- ZrNb6Sn6 (space group P6/mmm, #191): r2SCAN hull distance 0.0 meV per atom, cohesive energy of the solid 5.20 eV per atom, N(E_F) 0.39 per eV per atom, Sommerfeld parameter γ from the bare DOS at E_F 11.8 mJ/(mol K²), density 8.27 g/cc, ΔH_f (incl. SOC) -0.290 eV per atom